DFT results

| Formula | Space group | Functional | Remark | Result |
|---|---|---|---|---|
| AcSI | R-3m | r2SCAN+rVV10 | - | unit cell volume (hexagonal axes, 18 atoms) 686.0 Å³ |
| Fe3CoB4 | Pm | r2SCAN | - | cell volume (8 atoms) 63.71 Å³; volume per atom 7.964 Å³ |
| L12 PdAu3 | Pm-3m | RPBE | - | conventional cell volume (4 atoms) 71.63 Å³ |
| Tl3LaNp2Te6 | C2/m | r2SCAN+rVV10 | - | unit-cell volume 869.8 Å³; number of formula units Z 2 |
| NiAgSn6 | P3 | PET-OMat-S (machine-learned potential) | - | unit cell volume 594.7 Å³; number of atoms in the cell 24; volume per atom 24.78 Å³ |
| ZnGa2Al2As4S | R3m | HSE06 | - | unit cell volume (hexagonal axes) 672.9 Å³; number of atoms in the cell 30 |
| BN2S2OF7 | P21/m | r2SCAN+rVV10 | - | cell volume 332.3 Å³; number of atoms in the cell 26 |
| PdNiGeSi | Pmc2_1 | HSE06 | - | volume of the conventional unit cell 111.3 Å³; number of atoms in the cell 8 |
| Co3Ni5 | Pmm2 | PBEsol | - | volume of the unit cell 83.14 Å³; number of atoms in the cell 8 |
| RbKCa2Sb2 | P4mm | r2SCAN+rVV10 | - | volume of the conventional unit cell 236.2 Å³; number of atoms in the cell 6; volume per atom 39.36 Å³ |
| PrNiP | P6_3/mmc | r2SCAN | - | volume of the unit cell 223.4 Å³; number of atoms in the cell 12; volume per atom 18.62 Å³ |
| Hg3Br2 | C2/m | r2SCAN+rVV10 | - | volume of the unit cell 570.0 Å³; number of formula units Z 4 |
| BaTiNb2O8 | P-3m1 | PBEsol | - | unit-cell volume (12 atoms) 200.6 Å³; volume per atom 16.71 Å³ |
| Ba2N | R-3m | PBEsol | - | unit cell volume (hexagonal axes, Z = 3) 299.7 Å³; volume per atom 33.30 Å³ |
| P3N5 | P21/c | PBEsol | - | unit cell volume 364.2 Å³; number of atoms in the cell 32 |
| CuZr | R-3m | EAM (force field) | doubtful: it relaxed to a cell whose proportions differ from the given one's by over 8% | cell volume V (hexagonal axes, 6 atoms) 103.2 Å³; volume per atom 17.20 Å³ |